SrGa2Al2 in I4/mmm, #139 by r²SCAN → position of the reflectivity dip 580 nm, R at the reflectance dip 58 %
ScRh4ZnIn2 in P4/mmm, #123 by r²SCAN → density of states at the Fermi level 0.17 per eV per atom
Rb4ZrO4 in P-1 by r²SCAN → mean Rb Bader volume 27.1 Å^3, mean Zr Bader volume 13.4 Å^3, mean O Bader volume 20.7 Å^3
Tb4CoCd in F-43m, #216 by r²SCAN → Fermi-level DOS projected onto Tb 5d orbitals (per eV per Tb atom) 0.75, Fermi-level DOS projected onto Co 3d orbitals (per eV per Co atom) 0.33, Fermi-level DOS projected onto Cd 4d orbitals (per eV per Cd atom) 0.013